DFT results

Compound	Symmetry	System	Functional	Result
ZnSnF6	R-3	at 600 K	r2SCAN	cubic forces at classical thermal displacements percent of harmonic 27; four phonon percent of heat carrying phonons scattering 21; tunnelling percent of conductivity 20
tetragonal La-Al-Bi compound La6AlBi	No. 123	-	r2SCAN	nearest neighbours (La–Al) 3.51 Å; nearest neighbours (La–La) 3.51 Å; nearest neighbours (La–Bi) 3.54 Å